Calculated properties

According to HSE06 hybrid DFT, Mn$_4$La$_2$Ba$_2$O$_{11}$ [Cmmm, no. 65] has a largest magnitude of the magnetisation integrated over one Mn-centred atomic sphere of 3.29 μB.
According to HSE06 hybrid DFT, Mn$_3$K$_4$Cl$_{10}$ [I4/mmm, no. 139] has a largest magnitude of the magnetisation integrated over one Mn-centred atomic sphere of 4.44 μB.
According to HSE06 hybrid DFT, TaFeRa$_2$O$_6$ [Fm$\bar{3}$m, no. 225] has a largest magnitude of the magnetisation integrated over one Fe-centred atomic sphere of 4.11 μB.
At the HSE06 hybrid DFT level, CoAcSbO$_6$ [C2, no. 5] shows a largest magnitude of the magnetisation integrated over one Co-centred atomic sphere of 0.97 μB.
At the HSE06 hybrid DFT level, Re$_2$TiBa$_4$O$_{12}$ [R$\bar{3}$m, no. 166] shows a largest magnitude of the magnetisation integrated over one Re-centred atomic sphere of 0.37 μB.